First-principles data

vdW-DF-cx predicts that YScSb (P4/nmm) has a unit-cell volume (6 atoms) of 149.5 Å³.
r²SCAN predicts that tetragonal lanthanum dicarbide (I4/mmm) has a unit-cell volume (Z = 2) of 102.8 Å³.
rev-vdW-DF2 gives BaCuSe2 (P4/nmm) a unit-cell volume (8 atoms) of 209.5 Å³.
SevenNet-0 (machine-learned potential) gives Fe7Ni (I4/mmm) a unit-cell volume (Z = 2) of 184.8 Å³ and a volume per atom of 11.55 Å³.
N12 gives MgTi2W (P4/mmm) a unit-cell volume (Z = 1) of 69.30 Å³.
r2SCAN+rVV10 gives Ba3Ca2Bi4 (C2/m) a unit-cell volume (18 atoms) of 719.3 Å³.
PET-OMat-S (machine-learned potential) gives Hf3Ru4Zn (R-3m) a unit-cell volume (hexagonal axes, 24 atoms) of 388.5 Å³.
r2SCAN+rVV10 gives InGaBr3 (P2_1/c) a unit-cell volume (20 atoms) of 646.8 Å³ and a volume per atom of 32.34 Å³.
DFT-LDA gives GeCSi10 (Cm) a unit-cell volume of 431.7 Å³, a number of atoms in the cell of 24 and a volume per atom of 17.99 Å³.
r²SCAN predicts that InTaO (Cm) has a unit-cell volume (144 atoms) of 2496 Å³ and a volume per atom of 17.33 Å³.
r²SCAN gives LiOs2B (P6_3/mmc) a unit-cell volume of 98.56 Å³ and a number of formula units Z of 2.
HSE gives TaGe (I4_1md) a unit-cell volume of 141.9 Å³ and a number of formula units Z of 4.
PET-OMat-S (machine-learned potential) predicts that chalcopyrite silver indium selenide has a unit-cell volume (Z = 4) of 463.6 Å³.
rVV10 predicts that GeInGa3Te7 (P3m1) has a unit-cell volume (12 atoms) of 350.3 Å³ and a volume per atom of 29.19 Å³.
r2SCAN+rVV10 gives AgAuCl2 (P4_122) a unit-cell volume of 393.3 Å³ and a number of formula units Z of 4.
r²SCAN gives ZnPtO2 (Pmna) a unit-cell volume (Z = 2) of 98.16 Å³.
GGA-PBEsol predicts that Cr2Te3 (chromium(III) telluride) (R-3) has a unit-cell volume (hexagonal axes) of 710.8 Å³ and a number of formula units Z of 6.
GGA-PBEsol predicts that HfRh2Ni (P4/mmm) has a unit-cell volume (4 atoms) of 56.26 Å³ and a volume per atom of 14.07 Å³.
MACE-MPA-0 (machine-learned potential) predicts that Y2FeNiGe4 (Amm2) has a unit-cell volume of 291.8 Å³ and a number of atoms in the cell of 16.
r2SCAN+U gives Li6NiO4 (Pmmn) a unit-cell volume of 194.3 Å³, a number of atoms in the cell of 22 and a volume per atom of 8.830 Å³.
GGA-PBE predicts that BaAu2In (Cmcm) has a unit-cell volume (16 atoms) of 441.1 Å³.
GGA-PBEsol predicts that RbCO (I4/mmm) has a unit-cell volume (12 atoms) of 217.6 Å³.
r²SCAN predicts that ScAsS (Pnma) has a unit-cell volume of 236.6 Å³ and a number of formula units Z of 4.
r²SCAN predicts that ScPt2Si (Cmcm) has a unit-cell volume (Z = 4) of 254.6 Å³.